Calculated properties

We ran r²SCAN on CCo2Sc2Si2 in C2/m and found that its Co–C nearest-neighbor distance is 1.74 Å, its Co–Si nearest-neighbor distance is 2.24 Å and its Sc–C nearest-neighbor distance is 2.42 Å.
We ran r²SCAN on intermetallic Y3Co2In3 in C2/m and found that its shortest Co–Co bond length is 2.38 Å, its Co–In nearest-neighbor distance is 2.60 Å, its Y–Co nearest-neighbor distance is 2.67 Å and its Y–In nearest-neighbor distance is 3.12 Å.
We ran r2SCAN+rVV10 on Ag5SbTe4 in C2/m and found that its Ag–Te nearest-neighbor distance is 2.75 Å and its Sb–Te nearest-neighbor distance is 3.10 Å.
We ran r²SCAN on BaGaSi (barium gallium silicide) in P-6m2 and found that its Ga–Si nearest-neighbor distance is 2.44 Å and its Ba–Ga nearest-neighbor distance is 3.56 Å.
When CuCo3Pd2Se8 (copper cobalt palladium selenide) in R3m is calculated with r²SCAN, the Co–Se nearest-neighbor distance is 2.36 Å, the Cu–Se nearest-neighbor distance is 2.39 Å and the Pd–Se nearest-neighbor distance is 2.43 Å.
We ran r²SCAN on Zr2Co3Ge4 in Cmce and found that its Co–Ge nearest-neighbor distance is 2.34 Å and its Zr–Ge nearest-neighbor distance is 2.82 Å.
We ran r²SCAN on intermetallic Ca3Ag2Zn4 in C2/m and found that its shortest Zn–Zn bond length is 2.55 Å, its Ag–Zn nearest-neighbor distance is 2.65 Å and its Ca–Zn nearest-neighbor distance is 3.11 Å.
When intermetallic Ca3Zn3In in C2/m is calculated with r²SCAN, the shortest Zn–Zn bond length is 2.55 Å, the Zn–In nearest-neighbor distance is 2.69 Å and the Ca–Zn nearest-neighbor distance is 3.17 Å.
When intermetallic Sc5Co4Ag in P4/mmm is calculated with r²SCAN, the Sc–Co nearest-neighbor distance is 2.68 Å and the Sc–Ag nearest-neighbor distance is 3.00 Å.
We ran r²SCAN on Rb3MgHg2F9 in P-3m1 and found that its Mg–F nearest-neighbor distance is 1.99 Å, its Hg–F nearest-neighbor distance is 2.28 Å and its Rb–F nearest-neighbor distance is 3.05 Å.
When intermetallic PdPtAl in P63/mmc is calculated with r²SCAN, the Pd–Al nearest-neighbor distance is 2.47 Å and the shortest Pt–Pt bond length is 2.75 Å.
We ran r²SCAN on YSc2AlO (yttrium scandium aluminum oxide) in P4/mmm and found that its Sc–O nearest-neighbor distance is 2.20 Å, its Y–O nearest-neighbor distance is 2.34 Å and its Y–Al nearest-neighbor distance is 3.12 Å.
We ran r2SCAN+rVV10 on GeLaSe4Tl in Pbca and found that its Ge–Se nearest-neighbor distance is 2.34 Å, its La–Se nearest-neighbor distance is 3.08 Å and its Tl–Se nearest-neighbor distance is 3.24 Å.
When Ag2KS4Sb in I-42m is calculated with r2SCAN+rVV10, the Sb–S nearest-neighbor distance is 2.35 Å, the Ag–S nearest-neighbor distance is 2.59 Å and the K–S nearest-neighbor distance is 3.20 Å.
When intermetallic Y4RuAl12 in Im-3m is calculated with r²SCAN, the Ru–Al nearest-neighbor distance is 2.45 Å, the shortest Al–Al bond length is 2.85 Å and the Y–Al nearest-neighbor distance is 3.05 Å.
We ran r2SCAN+rVV10 on CrS4Te in P2/m and found that its Cr–S nearest-neighbor distance is 2.39 Å and its Te–S nearest-neighbor distance is 2.55 Å.
We ran r²SCAN on Eu2S4Si in P21/m and found that its Si–S nearest-neighbor distance is 2.12 Å and its Eu–S nearest-neighbor distance is 2.92 Å.
We ran r²SCAN on intermetallic ZrCoRhAl in F-43m and found that its Co–Al nearest-neighbor distance is 2.69 Å, its Zr–Co nearest-neighbor distance is 2.69 Å and its Zr–Rh nearest-neighbor distance is 2.69 Å.
When intermetallic Hf4Co3Ni in R-3m is calculated with r²SCAN, the Hf–Co nearest-neighbor distance is 2.74 Å and the Hf–Ni nearest-neighbor distance is 2.74 Å.
When ClNiO in Pmmn is calculated with r2SCAN+U+rVV10, the Ni–O nearest-neighbor distance is 1.93 Å and the Ni–Cl nearest-neighbor distance is 2.27 Å.
We ran r²SCAN on intermetallic Y4Au5Zn3 in Pm and found that its Au–Zn nearest-neighbor distance is 2.55 Å, its shortest Au–Au bond length is 2.75 Å and its Y–Au nearest-neighbor distance is 2.98 Å.
When intermetallic La2Ni5Ga4 in Fmmm is calculated with r²SCAN, the Ni–Ga nearest-neighbor distance is 2.38 Å and the La–Ga nearest-neighbor distance is 3.12 Å.
When Ag3Ni2RhO6 (silver nickel rhodium oxide) in C2/m is calculated with r2SCAN+U, the Rh–O nearest-neighbor distance is 2.00 Å, the Ni–O nearest-neighbor distance is 2.02 Å and the Ag–O nearest-neighbor distance is 2.37 Å.
We ran r²SCAN on intermetallic Ni5Al in C2/m and found that its shortest Ni–Ni bond length is 2.44 Å and its Ni–Al nearest-neighbor distance is 2.48 Å.
We ran r²SCAN on La2MnPd3P4 in P-4m2 and found that its Pd–P nearest-neighbor distance is 2.42 Å, its Mn–P nearest-neighbor distance is 2.52 Å and its La–P nearest-neighbor distance is 3.18 Å.
When BS4SrY in P21/m is calculated with r²SCAN, the B–S nearest-neighbor distance is 1.92 Å, the Y–S nearest-neighbor distance is 2.72 Å and the Sr–S nearest-neighbor distance is 2.99 Å.
When ZrPt2Cu2 in C2/m is calculated with r²SCAN, the shortest Cu–Cu bond length is 2.55 Å, the Pt–Cu nearest-neighbor distance is 2.66 Å and the Zr–Pt nearest-neighbor distance is 2.75 Å.
We ran r²SCAN on intermetallic Mg3Rh2Cu in Cmmm and found that its Mg–Rh nearest-neighbor distance is 2.61 Å and its Mg–Cu nearest-neighbor distance is 2.68 Å.
We ran r²SCAN on monoclinic BLiO2 and found that its B–O nearest-neighbor distance is 1.32 Å and its Li–O nearest-neighbor distance is 1.93 Å.
We ran r²SCAN on intermetallic ZrNiIr in Imma and found that its shortest Ni–Ni bond length is 2.43 Å, its Ni–Ir nearest-neighbor distance is 2.53 Å and its Zr–Ir nearest-neighbor distance is 2.90 Å.
When PtSe2 (platinum selenide) in Pnma is calculated with r²SCAN, the Pt–Se nearest-neighbor distance is 2.51 Å.
When intermetallic RuAu2Zn5 in I4/mmm is calculated with r²SCAN, the Ru–Zn nearest-neighbor distance is 2.64 Å, the shortest Zn–Zn bond length is 2.64 Å and the Au–Zn nearest-neighbor distance is 2.66 Å.